{"compound": "monoclinic Y2Pd2Al3", "space_group": "C2/m", "method": "DFT (r2SCAN)", "lightness (L*)": 78, "CIELAB a*": 2, "CIE b*": 4, "metric chroma C*ab": 5}
{"compound": "Er5Ni3Al3Ge4", "space_group": "Pmmn", "method": "DFT (r2SCAN)", "lightness (L*)": 76, "CIELAB a*": 3, "CIE b*": 2, "metric chroma C*ab": 3}
{"compound": "cubic Co4AlS8", "space_group": "F-43m", "method": "DFT (r2SCAN)", "lightness (L*)": 71, "CIELAB a*": 0.00, "CIE b*": 3, "metric chroma C*ab": 4}
{"compound": "Zn3Ga3Al2", "space_group": "P-1", "method": "DFT (r2SCAN)", "lightness (L*)": 94, "CIELAB a*": 0.00, "CIE b*": -1, "metric chroma C*ab": 1}